First-principles data

compound & space group & case & functional & remark & result \\
\hline
WAl$_{6}$Ca$_{4}$O$_{16}$ & I$\bar{4}$ & - & DFT-r2SCAN & - & V$_{zz}$(Ca) 3.77 ×10²¹ V/m²; Ca quadrupolar asymmetry parameter η$_{Q}$ 0.57; magnitude of C$_{Q}$(Ca) 3.72 MHz; position of the highest-frequency peak in the calcium NQR spectrum 0.771 MHz; V$_{zz}$(W) -3.43 ×10²¹ V/m²; W quadrupolar asymmetry parameter η$_{Q}$ 0.00 \\
Mo$_{3}$C$_{2}$ & R$\bar{3}$c & temperature: 1600 & PET-MAD & - & CTE anisotropy Δα (max − min over a, b and c) between 300 K and 1600 K, from MD using a universal MLIP 11.3 10⁻⁶/K \\
ThLiNaF$_{6}$ & P4$_{2}$nm & - & DFT-HSE06 & - & calculated smallest direct gap 8.90 eV; bandgap calculated with spin–orbit coupling (SOC) 8.63 eV; calculated smallest same-k valence-to-conduction gap with SOC 8.63 eV \\
Cr2TiTe2Se2 & Cm & 1 + 1 superlattice & DFT-PBEsol & - & volume per atom 21 Å3/atom \\
Be$_{3}$SrO$_{4}$ & P$\bar{6}$2c & lithium on the strontium site (Li$_\text{Sr}$), defect formation energy minimized over growth conditions & r2SCAN with HSE06 band edges & further charges may be stable & formation energy for E$_{F}$ in the middle of the band gap 0.96 eV \\
Ag3Cu2PuO6 & C2/m & - & r2SCAN+U & - & nearest-neighbour Cu–O distance 1.97 Å; nearest-neighbour Ag–O distance 2.04 Å; nearest-neighbour Pu–O distance 2.10 Å \\
ZnCu$_{16}$Sr$_{2}$ & R3m & - & DFT-r2SCAN & - & Sr 4d projected DOS at the Fermi level (states/eV per Sr atom) 0.33; Cu 3d projected DOS at the Fermi level (states/eV per Cu atom) 0.083; Zn 3d projected DOS at the Fermi level (states/eV per Zn atom) 0.006 \\
Si$_{2}$Se$_{3}$S & Cm & nitrogen on the selenium site (N$_\text{Se}$), site at 0.37 0 0.09, multiplicity 2, Wyckoff letter a & r2SCAN+rVV10 with HSE06 band edges & further charges may be stable & charge-state transition level (0/−) referenced to the VBM 1.29 eV; charge-state transition level (0/−) under the CBM 1.60 eV \\
Zn3WN4 & Pmn21 & - & DFT-r2SCAN & - & E$_{hull}$ 0.0 meV/atom; cohesive energy 4.36 eV/atom; ρ 7.43 g/cm^3; E$_{form}$ (SOC) -0.413 eV/atom \\
CrVC & P2$_{1}$2$_{1}$2 & - & DFT-r2SCAN & - & volume per atom 10 Å3/atom \\
Co2AsP & Pmn21 & - & DFT-r2SCAN & - & bulk elastic modulus 180 GPa \\
Ir$_{2}$RhNiCo$_{4}$ & P4/mmm & - & r2SCAN with spin–orbit coupling & - & Co orbital moment for magnetization along the c axis 0.086 μ_B; local orbital moment on Co for spin quantisation along the a axis 0.093 μ_B \\
MnPt5As & P4/mmm & - & DFT-r2SCAN & - & density of states at the Fermi level 0.40 per eV per atom \\
NbCu2Zn3 & P4/mmm & - & DFT-r2SCAN & - & bulk elastic modulus 144 GPa \\
wadeite-type TiRb$_{2}$Si$_{3}$O$_{9}$(10$\bar{1}$0) & - & outermost layer a half layer of O, subsurface O & DFT-r2SCAN & - & E − E$_{VBM}$ of occupied surface states 0.27 eV; surface LUMO depth below the bulk conduction band minimum 0.18 eV; isotropic part of the surface stress tensor (positive for tension) 1.2 N/m \\
TaFeB & P-62m & - & DFT-r2SCAN & - & one-dimensional rms displacement of Ta atoms at 0 K 0.025 Å; one-dimensional rms displacement of Fe atoms at 0 K 0.035 Å; one-dimensional rms displacement of B atoms at 0 K 0.055 Å \\
PtMn$_{3}$Ti$_{4}$ & Pmmm & - & DFT-r2SCAN & - & Curie temperature (Tc) 521 K; magnetic transition temperature (MFA) 622 K; asymptotic Curie temperature 619 K \\
C$_{7}$H$_{11}$NO$_{5}$ & P$\bar{1}$ & - & r2SCAN+rVV10 & - & E$_{hull}$ 162 meV/atom; cohesive energy 4.65 eV/atom; ρ 1.54 g/cm^3 \\
Zn$_{2}$CdBa$_{5}$ & I4/mcm & - & r2SCAN+rVV10 & - & E$_{form}$ -0.2 eV/atom \\
PtSi3As2 & P1 & Se on As's site, site 1a at 0.44 0.69 0.31, in the growth that favours it most & r2SCAN with HSE06 band edges & further charges may be stable & formation energy for E$_{F}$ in the middle of the band gap 0.59 eV \\
Ga$_{12}$AgMg$_{3}$ & P4/mmm & - & DFT-r2SCAN & - & volume per atom 18 Å3/atom \\
Ag$_{3}$BaSb$_{2}$ & P$\bar{3}$m1 & 121Sb Mössbauer spectrum & r2SCAN+rVV10 & - & Sb Mössbauer isomer shift with respect to InSb 0.24 mm/s; e²qQ for Sb 2.02 mm/s; V$_{zz}$(Sb) -4.61 ×10²¹ V/m²; Sb quadrupolar asymmetry parameter η$_{Q}$ 0.00 \\
Ni2Cu3 & R-3m & - & DFT-r2SCAN & - & Ni 3d projected DOS at the Fermi level (states/eV per Ni atom) 1.58; Cu 3d projected DOS at the Fermi level (states/eV per Cu atom) 0.13 \\
Zr5Ti7O24 & P2 & - & DFT-r2SCAN & - & Fröhlich polaron coupling constant for holes 3.16; h⁺ polaron binding energy 241 meV; effective LO phonon energy ħω_LO 73 meV \\
Na$_{4}$KH$_{5}$ & C2/m & - & DFT-r2SCAN & - & electron effective mass for density of states calculations 1.2 m_0; conduction band effective density of states N$_{c}$ at 300 K 3.4e+19 per cm³; energy distance from the lowest conduction band to the next 1.07 eV; hole effective mass m$_{p}$* 2.7 m_0; hole density-of-states effective mass 9.2 m_0; effective density of states in the valence band at 300 K 7e+20 per cm³ \\
IrCd$_{3}$O$_{6}$ & P$\bar{3}$1c & - & DFT-r2SCAN & - & energy above the convex hull of competing phases 38 meV/atom \\
ZrNiZn3 & P-1 & Al substituting for Zn (6-fold site), 1 in 18 & PET-OMAD-S (machine-learned potential) & - & substitution energy -0.4 eV \\
BeAlZr2Te2 & Amm2 & - & r2SCAN+rVV10 & - & volume per atom 22 Å3/atom \\
ZnPd$_{3}$La$_{2}$P$_{4}$ & P$\bar{4}$m2 & - & DFT-r2SCAN & - & interband contribution to ε$_{2}$ at 0.5 eV 65; interband contribution to ε$_{2}$ at 0.75 eV 39; interband contribution to ε$_{2}$ at 1 eV 25; interband contribution to ε$_{2}$ at 1.25 eV 15; interband contribution to ε$_{2}$ at 1.5 eV 13; interband contribution to ε$_{2}$ at 2 eV 13 \\
BeTe (beryllium telluride) & F$\bar{4}$3m & under uniaxial strain of -2.4% in the [110] direction & DFT (LDA) & - & conduction-band effective mass 0.34 m_0 \\
GaRbH$_{2}$ & Pnma & - & DFT-r2SCAN & - & one-dimensional rms displacement of Rb atoms at 0 K 0.056 Å; one-dimensional rms displacement of Ga atoms at 0 K 0.049 Å; one-dimensional rms displacement of H atoms at 0 K 0.157 Å \\
AgP15 & P-1 & at 300 K & r2SCAN+rVV10 & - & lattice thermal conductivity along the a axis within a single 100 nm grain 1.6 W/(m K); grain-interior phonon thermal conductivity parallel to b at 100 nm grain size 3.3 W/(m K); lattice contribution to the thermal conductivity along c within one grain of size 100 nm 0.94 W/(m K) \\